Simulation summary

Calculations on a (211)-oriented surface of tetragonal ZrMo$_{7}$ [P4/mmm] with r2SCAN meta-GGA yield a surface energy γ of 3.1 J m-2. Calculations on the point defect v$_{Sc}^{0}$ in hexagonal ScIr$_{3}$B$_{2}$ [P6/mmm] (scandium-rich environment) with r2SCAN meta-GGA (remark: Another defect let the crystal relax to a form that is 3 meV per atom lower, so the crystal may be unstable, though in a metal so small a gain may come from the sampling of k-points) yield an unrelaxed defect formation energy of 3.56 eV and a change in total magnetic moment of 1.7 μ_B.